With r2SCAN, we obtain for LaTc4Ge2 (Cmmm) a DOS at the Fermi level of 0.52 per eV per atom.

With r2SCAN, we obtain for GaAlO2 (R-3m, #166) (remark: may be too low, without LO-TO splitting) a phonon cutoff frequency of 822 1/cm.

Calculations on Sb on Sn's site in CdSnF6 (R-3) with r²SCAN with HSE06 band edges yield an emission bandwidth at 300 K for hole capture by a center of charge 0 of 0.85 eV.

Calculations on CrSb2S4Br (C2/m, #12) with r²SCAN+rVV10 yield a hole mass along the b-axis of 0.40 m₀, a hole effective mass at 10° from the normal to the ab plane of 1.3 m₀ and a valence-band hole effective mass at an angle of 10° to a of 3.1 m₀.

With r2SCAN, we obtain for Tl6Si2O7 (P-3, #147) a low-frequency dielectric constant of 11.9.

With r2SCAN, we obtain for Ta3NbMo2 (P4/mmm, #123) a volume per atom of 17.1 Å³/atom.

Calculations on WMoSeS3 (P3m1) with HSE06 yield a calculated minimum direct band gap of 1.27 eV, a calculated electronic band gap E_g with SOC included of 1.08 eV and a calculated minimum vertical band gap in the presence of SOC of 1.13 eV.

With PBE+D3, we obtain for magnetite (Fe3O4) (Fd-3m, #227) (remark: D3 may have made this false) a formation energy of -1.30 eV/atom. When it is measured, the formation enthalpy is -1118.4 kJ/mol (magnetite, 298.15 K).

Calculations on TiGeO4 (I4_1/a, #88) with PBEsol+DMFT yield a maximum long-time d-shell magnetic moment in the paramagnetic phase of 0.034 μ_B and a largest instantaneous d-shell magnetic moment of 1.155 μ_B.

With r²SCAN+rVV10, we obtain for C26H20Eu2N4O18 (P-1, #2) a shear modulus of 8.1 GPa, a Young's modulus of 21.6 GPa, a Poisson's coefficient ν of 0.34, a ρ of 2.31 g/cm3, a K of 19.8 GPa and a universal elastic anisotropy index of 5.5.

With r2SCAN, we obtain for Cu2Cr3HfS8 (Pmna, #53) (at 300 K) (remark: metallic, and in good metals electrons carry most of the heat; the lattice part leaves out scattering by electrons, so may be too high) a κ_lat (a axis) of 8.2 W/m·K, a lattice thermal conductivity κ_l in the b direction of 7.1 W/m·K and a κ_lat (c axis) of 8.1 W/m·K.

Calculations on Mg4Sn5 (I4/mmm, #139) with r2SCAN yield a formation energy of 0.03 eV/atom.